Calculated properties

Formula, Symmetry, Theory, Remark, Result
B3 beryllium telluride, -, r2SCAN+rVV10, -, volume of the unit cell (Z = 4) 179.1 Å³
hexagonal MgZn2O3, P63mc, MACE-MPA-0 (machine-learned potential), -, unit cell volume 147.9 Å³; number of atoms in the cell 12; volume per atom 12.33 Å³
hexagonal vanadium(IV) telluride (VTe2), P-6m2, rVV10, -, volume of the conventional unit cell (9 atoms) 246.3 Å³; volume per atom 27.37 Å³
Ag2MnSiSe4, Pmn21, r2SCAN, -, volume of the unit cell 396.5 Å³; number of formula units Z 2
monoclinic Mn3Cr3Sn2O16, Cm, r2SCAN+U, -, volume of the unit cell 534.7 Å³; number of atoms in the cell 48
tetragonal strontium chromite (SrCrO3), P4/mmm, r2SCAN+U, -, conventional cell volume (10 atoms) 111.4 Å³
cubic PtCoZnGa, F-43m, MS-PBEl, not the ground state, volume of the unit cell 213.5 Å³; number of formula units Z 4
triclinic CsHg, P-1, r2SCAN+rVV10+SOC, -, unit cell volume 355.6 Å³; number of atoms in the cell 8